Calculated properties

* Mn2SbCd in P-6m2, no. 187: DFT (r2SCAN) (remark: another spin order may be lower) net magnetic moment 8.00 μB/formula unit
* CrPt3 in I4/mmm: mBEEF (remark: another spin order may be lower) net magnetic moment 2.76 μB/formula unit
* NaBeSb in P63/mmc: r2SCAN+rVV10 net magnetic moment 0.00 μB/formula unit
* L12 FeNi3: BLYP net magnetic moment 4.86 μB/formula unit
* monoclinic copper germanium sulfide: r2SCAN+rVV10 net magnetic moment 0.00 μB/formula unit
* RbNbO(P2O7) in P21/c: DFT (r2SCAN) net magnetic moment 0.00 μB/formula unit
* FeAsO4 in Pnma: r2SCAN+U+rVV10 net magnetic moment 0.00 μB/formula unit
* Pa2KRbSi4O14 in Amm2, no. 38: DFT (r2SCAN) net magnetic moment 0.00 μB/formula unit
* Ti5Na4O12 in Cm, no. 8: DFT (r2SCAN) net magnetic moment 0.00 μB/formula unit
* CoFe3 in Cmmm, no. 65: WC net magnetic moment 9.16 μB/formula unit
* ScTaC in R-3m: DFT (r2SCAN) net magnetic moment 0.00 μB/formula unit
* cubic Laves phase Ir2Nd: DFT (r2SCAN) (remark: other calculations of this phase find no net moment) net magnetic moment 3.02 μB/formula unit
* Ba2SbBr in R-3m, no. 166: DFT (r2SCAN) net magnetic moment 0.00 μB/formula unit
* Sc16Ge15VO56 in R-3m: DFT (r2SCAN) (remark: the magnetic order is undecided) net magnetic moment 1.00 μB/formula unit
* ThCsICl3F in Pnma, no. 62: r2SCAN+rVV10 net magnetic moment 0.00 μB/formula unit
* Zr3HfC2 in R-3m, no. 166: DFT (r2SCAN) net magnetic moment 0.00 μB/formula unit